Computed values

r2SCAN+U gives triclinic Mg7NiSi4O16 [P-1] (temp. 300 K) a 50% quantile of the κ_L-weighted phonon frequency distribution for a 100 nm grain size of 125 1/cm and a 90% quantile of the κ_L-weighted phonon frequency distribution for a 100 nm grain size of 259 1/cm.
r2SCAN meta-GGA gives orthorhombic Mg2Zn [Ibam] a calculated band gap of 0.00 eV.
r2SCAN+rVV10 predicts that rhombohedral CdGa4Sb4S [R3m] (temp. 300 K) has a lattice thermal conductivity along the a axis within a single 100 nm grain of 6.6 W/(m·K), a phonon thermal conductivity in the b direction inside one 100 nm grain of 6.6 W/(m·K) and a grain-interior phonon thermal conductivity parallel to c at 100 nm grain size of 3.1 W/(m·K).
r2SCAN meta-GGA gives hexagonal LaY2Ni6 [P6/mmm] a modulus of elasticity in shear of 35.6 GPa, an elastic modulus (E) of 95.9 GPa, a transverse contraction ratio of 0.35, a density ρ of 6.96 g cm⁻³, a modulus of hydrostatic compression of 101 GPa and a universal anisotropy of 0.13.